First-principles data

At the DFT-r2SCAN level, SrAg2SiSe2S2 (space group C2) shows an elastic modulus c11 of 79.2 GPa, an elastic modulus c12 of 38.2 GPa, an elastic modulus c13 of 38.7 GPa, an elastic modulus c22 of 52.2 GPa, an elastic modulus c23 of 37.5 GPa and an elastic modulus c33 of 77.0 GPa.
According to r2SCAN+U, BaCoF5 (space group P212121) has an elastic modulus c44 of 22.4 GPa, an elastic modulus c55 of 26.5 GPa and an elastic modulus c66 of 37.1 GPa.